ordered Mg0.5Hg0.5Te (space group I-42d, No. 122) was studied in HSE, where its least vertical distance from the electrons' band to the next, near its edge, in HSE06, up to 5 eV equals 1.23 eV.